DFT results

Within HSE06 hybrid DFT, S in place of Si at the interface of C49-TiSi2(021) on Si(110) (1.19×10¹⁴ per cm²) (remark: another sort of site lies lower; an idealized interface; the same calculation in r2SCAN failed its lab check) is found to have an electron Schottky barrier height of 0.55 eV and a φB,p of 0.60 eV.